First-principles data

Formula, Symmetry, Method, Result
trigonal ordered Mg0.5Zn0.5O, "P3m1, no. 156", r2SCAN, shear elastic modulus 46 GPa; Young modulus 125 GPa
Zr6Ti4Al3Sb3, P-62m, r2SCAN, shear elastic modulus 67.0 GPa; Young modulus 169 GPa; Poisson ratio (ν) 0.26; crystallographic density D_x 6.19 g/cm3; bulk modulus 117 GPa; A^U 0.34
La2Ac4O6Te3, Fmmm, r²SCAN+rVV10, shear elastic modulus 36 GPa; Young modulus 93 GPa
orthorhombic AlWO4, "Immm, no. 71", r2SCAN, shear elastic modulus 153 GPa; Young modulus 383 GPa
hexagonal LaPdPtIn, "P-6m2, no. 187", r2SCAN, shear elastic modulus 33.8 GPa; Young modulus 91.0 GPa; Poisson ratio (ν) 0.34; crystallographic density D_x 10.4 g/cm3; bulk modulus 95.6 GPa; A^U 0.10
rhombohedral Y4MgAg2Au, "R-3m, no. 166", r2SCAN, shear elastic modulus 26.3 GPa; Young modulus 69.7 GPa; Poisson ratio (ν) 0.33; crystallographic density D_x 6.73 g/cm3; bulk modulus 67.4 GPa; A^U 0.21
Sr2Pt2Ga3Sn, Cm, r2SCAN, shear elastic modulus 31.3 GPa; Young modulus 80.5 GPa; Poisson ratio (ν) 0.29; crystallographic density D_x 8.26 g/cm3; bulk modulus 58.9 GPa; A^U 0.89
tetragonal caesium iodate (CsIO3), "I4cm, no. 108", r2SCAN, shear elastic modulus 15 GPa; Young modulus 36 GPa
Sr2AgIn, P21/m, r2SCAN, shear elastic modulus 7.8 GPa; Young modulus 21.4 GPa; Poisson ratio (ν) 0.37; crystallographic density D_x 4.81 g/cm3; bulk modulus 24.6 GPa; A^U 4.3
orthorhombic Zr2Rh5Sn, "Pbam, no. 55", r2SCAN, shear elastic modulus 95.1 GPa; Young modulus 247 GPa; Poisson ratio (ν) 0.30; crystallographic density D_x 10.6 g/cm3; bulk modulus 206 GPa; A^U 0.25
monoclinic Sr3Cu2Au4, "C2/m, no. 12", r2SCAN, shear elastic modulus 22.2 GPa; Young modulus 59.1 GPa; Poisson ratio (ν) 0.33; crystallographic density D_x 8.92 g/cm3; bulk modulus 52.9 GPa; A^U 0.41
orthorhombic Mn24Fe5, "Fmm2, no. 42", r2SCAN, shear elastic modulus 44.5 GPa; Young modulus 111 GPa; Poisson ratio (ν) 0.24; crystallographic density D_x 6.69 g/cm3; bulk modulus 71.2 GPa; A^U 1.0
Ca3NiIn3Ge2, P-62m, r2SCAN, shear elastic modulus 43.2 GPa; Young modulus 105 GPa; Poisson ratio (ν) 0.21; crystallographic density D_x 5.52 g/cm3; bulk modulus 61.1 GPa; A^U 0.25
cubic Dy4NiGa12, "Im-3m, no. 229", r2SCAN, shear elastic modulus 59.9 GPa; Young modulus 146 GPa; Poisson ratio (ν) 0.22; crystallographic density D_x 8.36 g/cm3; bulk modulus 86.9 GPa; A^U 0.00
orthorhombic BaY2MgO5, "Immm, no. 71", r2SCAN, shear elastic modulus 81.0 GPa; Young modulus 203 GPa; Poisson ratio (ν) 0.25; crystallographic density D_x 5.63 g/cm3; bulk modulus 137 GPa; A^U 0.66
trigonal V10FeAl, "P-3m1, no. 164", r2SCAN, shear elastic modulus 53 GPa; Young modulus 140 GPa
tetragonal Sc4Te5, "I4/m, no. 87", r²SCAN+rVV10, shear elastic modulus 37 GPa; Young modulus 91 GPa
LaIr2, Fd-3m, r2SCAN, shear elastic modulus 68 GPa; Young modulus 182 GPa
orthorhombic Ca3AlAs3, "Pnma, no. 62", r²SCAN+rVV10, shear elastic modulus 34 GPa; Young modulus 85 GPa
tetragonal Ca2RhPdN, "P4/mmm, no. 123", r2SCAN, shear elastic modulus 35.2 GPa; Young modulus 93.1 GPa; Poisson ratio (ν) 0.32; crystallographic density D_x 5.46 g/cm3; bulk modulus 75.6 GPa; A^U 4.2
Ni2V4O9, C2/c, r²SCAN+U+rVV10, shear elastic modulus 89 GPa; Young modulus 234 GPa
tetragonal Ag4AuGa3, "I4/mmm, no. 139", r2SCAN, shear elastic modulus 13.7 GPa; Young modulus 39.3 GPa; Poisson ratio (ν) 0.43; crystallographic density D_x 10.3 g/cm3; bulk modulus 94.2 GPa; A^U 2.9
Ti3GaC2 MAX phase, -, r2SCAN, shear elastic modulus 136.6 GPa; Young modulus 324 GPa
Rb8Mo3O12(AsO4), P-1, r2SCAN, shear elastic modulus 10 GPa; Young modulus 27 GPa
TlCuSe4, P21/c, r²SCAN+rVV10, shear elastic modulus 13 GPa; Young modulus 34 GPa
monoclinic Tl2In10Sn3Te19, "C2, no. 5", r²SCAN+rVV10, shear elastic modulus 11 GPa; Young modulus 27 GPa
YScTe2, Pmma, r2SCAN, shear elastic modulus 34 GPa; Young modulus 87 GPa
rhombohedral Hf3Ni8Ga, "R3m, no. 160", r2SCAN, shear elastic modulus 79.7 GPa; Young modulus 210 GPa; Poisson ratio (ν) 0.32; crystallographic density D_x 11.4 g/cm3; bulk modulus 191 GPa; A^U 0.23
tetragonal Ir3ZnGa2, "P4/mmm, no. 123", r2SCAN, shear elastic modulus 104 GPa; Young modulus 273 GPa; Poisson ratio (ν) 0.31; crystallographic density D_x 15.8 g/cm3; bulk modulus 244 GPa; A^U 0.02
half-Heusler MgCuBi, -, r2SCAN, shear elastic modulus 34.1 GPa; Young modulus 86.9 GPa; Poisson ratio (ν) 0.28; crystallographic density D_x 7.66 g/cm3; bulk modulus 64.4 GPa; A^U 0.20
FeRe2N3, P4/mmm, r2SCAN, shear elastic modulus 192 GPa; Young modulus 482 GPa
tetragonal YIrC, "P4_2/mmc, no. 131", r2SCAN, shear elastic modulus 64.1 GPa; Young modulus 168 GPa; Poisson ratio (ν) 0.31; crystallographic density D_x 9.81 g/cm3; bulk modulus 120 GPa; A^U 3.6